{"compound": "anti-K2NiF4-type Ca4P2O", "method": "r²SCAN + spin-orbit coupling", "hole-band spin splitting [meV]": 0.00, "VB spin-splitting coefficient α [eV Å]": 0.00, "conduction band spin-splitting energy [meV]": 0.00, "SOC-induced spin-splitting parameter α (conduction band) [eV Å]": 0.00}